Simulation summary

Pr3BiTe3 (space group R3c) by DFT (PBE) → formation energy -1.33 eV/atom
trigonal Pd2Cu2InSnBi2 (space group P3m1, No. 156), (2+2) SL by r2SCAN meta-GGA → formation energy -0.17 eV/atom
ZrCu2P2 (space group P-3m1) by r2SCAN meta-GGA → formation energy -0.78 eV/atom
monoclinic Re3BeAlSi4 (space group Cm, No. 8) by r2SCAN meta-GGA → formation energy -0.45 eV/atom